First-principles data

Co₂NiPt₇Cu₆ (P1, triclinic) by MACE-MPA-0 (machine-learned potential) → speed of sound (shear waves, polycrystal) 1.871 km s⁻¹, θD from the mean sound velocity 263.9 K
Ti₂Nb₂CrN₅ (R3m, rhombohedral) by MACE-MPA-0 (machine-learned potential) → speed of sound (shear waves, polycrystal) 4.161 km s⁻¹, θD from the mean sound velocity 645.9 K
BeZnSnGeP4 (I-4) by r2SCAN → speed of sound (shear waves, polycrystal) 3.663 km s⁻¹, θD from the mean sound velocity 445.2 K
InGaSe2 (P21/m) by HISS → speed of sound (shear waves, polycrystal) 1.261 km s⁻¹, θD from the mean sound velocity 132.3 K
Cu2Si (Immm) by r2SCAN → speed of sound (shear waves, polycrystal) 2.575 km s⁻¹, θD from the mean sound velocity 377.0 K